r2SCAN+rVV10 run on yellow indium(III) iodide finished: mass per unit volume = 4.79 g/cm^3, energy above the convex hull of competing phases = 33 meV atom⁻¹, energy of cohesion = 2.33 eV/atom; vs experiment: density = 4.69 g/cm³ (monoclinic, 298 K), cohesive energy = 2.06 eV per atom (heats of formation)
r2SCAN+D4 run on Si4OCl4 [Pm] finished: formation energy = -1.18 eV/atom
r2SCANh run on AcO(N3) [I4/mmm] finished: calculated minimum direct band gap = 3.50 eV, mass per unit volume = 5.83 g/cm^3
HSE06 run on RbGeF3 [P2_1/m] finished: calculated E_gap = 4.61 eV